Ca$_2$FeRhO$_6$ in No. 2 by r2SCAN+U → bulk-to-shear modulus ratio 2.68, longitudinal sound velocity v$_L$ 7.23 km s⁻¹, sound velocity v$_T$ (shear mode) 3.61 km s⁻¹, mean sound velocity v$_m$ 4.05 km s⁻¹, θ$_D$ 537 K, κ$_{min}$ 1.6 W m-1 K-1
ZrV$_3$CN$_3$ in No. 38 by DFT-PBEsol → electronic density of states near the Fermi level (within about 0.2 eV) 0.471 states/eV per atom
Sr$_2$Pd$_4$Sn$_3$Bi in No. 115 by DFT (r2SCAN) → electron occupation of the 6s subshell per bismuth atom 1.8, occupied Bi 6s band centre relative to E$_F$ -11.24 eV, electron occupation of the 6p subshell per bismuth atom 3.5, occupied Bi 6p band centre relative to E$_F$ -3.16 eV
La$_2$PdPtSn$_4$ in No. 6 by DFT (r2SCAN) → electric field gradient V$_{zz}$ at Pd -1.86 ×10²¹ V/m², η$_Q$(Pd) 0.18, absolute value of the nuclear quadrupole coupling constant of palladium 29.6 MHz, highest zero-field quadrupole resonance frequency of the Pd nuclei 8.83 MHz
U$_2$SbN$_2$ in No. 139 by DFT (r2SCAN) → absorptive part of the interband relative permittivity at 3 eV 12, absorptive part of the interband relative permittivity at 5 eV 6.8
NbOI$_3$ in No. 5 by r2SCAN+rVV10 and r2SCAN (remark: signs depend on the cell's orientation) → piezoelectric matrix element e$_{34}$ (stress-charge form) -0.03 C/m², piezoelectric matrix element e$_{36}$ (stress-charge form) 0.00 C/m²
Cs$_4$AuBr$_2$Cl in No. 10 by r2SCAN+rVV10 → mean atomic volume 45.2 Å³/atom
IrP$_2$ in No. 61 by DFT (r2SCAN) → mass density 9.30 g/cm³, energy relative to competing phases 33 meV atom⁻¹, cohesive energy 5.43 eV/atom [experiment: IrP2 (arsenopyrite, P21/c): density 9.25 g/cm³ (298 K)]
BaSr4Au2O8 in I4/mmm, interstitial O, in the growth that favours it most by r2SCAN with HSE06 band edges → defect formation energy of the 0 charge state for E$_F$ at the valence band edge 2.29 eV, defect formation energy of the -1 charge state for E$_F$ at the valence band edge 2.73 eV, defect formation energy of the -2 charge state for E$_F$ at the valence band edge 4.44 eV
KPrCdSe$_3$ in No. 63 by MACE-MPA-0 (machine-learned potential) (remark: without LO-TO splitting) → highest optical phonon frequency at Γ 196 cm⁻¹
Ra$_2$CrNbO$_6$ in No. 225 by r2SCAN with spin–orbit coupling → magnetocrystalline anisotropy coefficient -0.012 MJ/m³, magnetic anisotropy energy (MAE) -0.011 meV per magnetic atom
Li$_2$Hg(HF$_2$)F$_4$ in No. 12 by DFT (r2SCAN) → distance to the convex hull 4 meV atom⁻¹, cohesive energy 3.25 eV/atom, mass density 5.10 g/cm³, formation enthalpy with spin-orbit coupling -2.133 eV/atom
Ba3Nb4O12 in Im-3m by Boltzmann equation in the hybrid HSE06 (remark: without scattering by electrons; metallic, and in good metals electrons carry most of the heat; the lattice part leaves out scattering by electrons, so may be too high) → r²SCAN Wiedemann-Franz electronic thermal conductivity κ$_{el}$ at 300 K 39.00 W m-1 K-1, κ$_L$ anisotropy (max/min) at 300 K from the HSE06 phonon BTE 1.00, κ$_L$ along the lowest-κ direction at 300 K (HSE06, BTE) 8.93 W m-1 K-1, directionally averaged HSE06 κ$_L$ at 300 K 8.93 W m-1 K-1
CsGdHgTe$_3$ in No. 63 by hybrid DFT (HSE06) → calculated E$_{gap}$ 1.75 eV
Fe$_2$CoPt$_4$Cu in No. 99 by DFT (r2SCAN) → Co magnetic moment 2.22 μB
Y$_3$ScZn$_2$ in No. 123 by DFT (r2SCAN) → Y 4d contribution to N(E$_F$) in states per eV per Y atom 1.03, Sc 3d contribution to N(E$_F$) in states per eV per Sc atom 0.86, Zn 3d contribution to N(E$_F$) in states per eV per Zn atom 0.015
YCuGa2 in Cmmm by DFT (r2SCAN) → electron occupation of the 4d subshell per yttrium atom 2.0, occupied Y 4d band centre relative to E$_F$ -2.20 eV, electron occupation of the 3d subshell per copper atom 9.7, occupied Cu 3d band centre relative to E$_F$ -3.61 eV, electron occupation of the 4s subshell per gallium atom 1.1, occupied Ga 4s band centre relative to E$_F$ -6.82 eV
Zr$_3$O in No. 155 by DFT (r2SCAN) → electron–phonon coupling constant λ 0.24, relative contribution of the three lowest phonon branches to λ 17 %, T$_c$ 0.00 K, anisotropic superconducting transition temperature 0.00 K, phonon-enhanced Sommerfeld coefficient 3.9 mJ/(K² mol of formula units), DOS at E$_F$ summed over both spin channels 0.34 per eV per atom
CrNi12Cu3 in P4/mmm by DFT (r2SCAN) → saturation magnetization 0.41 T, electron spin polarisation at ε$_F$ -52 %
Sc4Ru2PdSn in R-3m by DFT (r2SCAN) → formation enthalpy -0.68 eV/atom
Ba$_2$YVO$_6$ in No. 225, absolute temperature 300 K by DFT (r2SCAN) → cubic anharmonic force as a percentage of the harmonic force at classical thermal displacements 14, 4ph percentage of the scattering rate of heat-carrying modes 13, Wigner coherence term as a percentage of total κ$_L$ 13
Sr$_3$GeO$_5$ in No. 108 by r2SCAN, for one domain at 0 K → magnitude of the longitudinal piezoelectric coefficient d$_{33}$ along c 17.8 pC/N
W3VSe8 in P-6m2 by rev-vdW-DF2 → mean atomic volume 20.6 Å³/atom
BaSr6Ca in C2/m by DFT (r2SCAN) (remark: metallic, and in good metals electrons carry most of the heat) → bulk-to-shear modulus ratio 2.34, longitudinal sound velocity v$_L$ 2.64 km s⁻¹, sound velocity v$_T$ (shear mode) 1.38 km s⁻¹, mean sound velocity v$_m$ 1.54 km s⁻¹, θ$_D$ 120 K, κ$_{min}$ 0.20 W m-1 K-1
WMo3S4Se4 in Pmm2, neutral Mo-on-Se antisite (next to 3 Mo), 24-atom cell by rVV10 → total spin magnetic moment of the cell 2 μB, largest local magnetic moment (spin contribution) 1.649 μB
PdCu$_5$Zn$_2$ in No. 55 by DFT (r2SCAN) → energy width ΔE of the hyperbolic window 0.00 eV, average interband ε₂ between 800 and 2500 nm 41
Sr$_{24}$Ti$_7$SnO$_{40}$ in No. 119 by r2SCANh → total magnetic moment per atom 0.00 μB per atom
Sr$_2$NpZrS$_6$ in No. 14 by r2SCAN+rVV10 → calculated E$_g$ (direct) 1.35 eV, calculated fundamental gap including spin–orbit effects 1.20 eV
gray As by DFT (LDA) → total magnetic moment per atom 0.00 μB per atom
Na$_2$LiTlCl$_4$ in No. 63 by r2SCAN+rVV10 → absolute value of the nuclear quadrupole coupling constant of lithium 0.017 MHz, highest zero-field quadrupole resonance frequency of the Li nuclei 0.008 MHz, electric field gradient V$_{zz}$ at Tl 2.26 ×10²¹ V/m², η$_Q$(Tl) 0.16
NaAg$_5$Cl$_8$ in No. 82 by r2SCAN+rVV10 → Ag–Cl nearest-neighbor distance 2.53 Å, Na–Cl nearest-neighbor distance 2.66 Å
Al2Ge2O7 in C2/m by DFT (r2SCAN) → formation enthalpy -2.38 eV/atom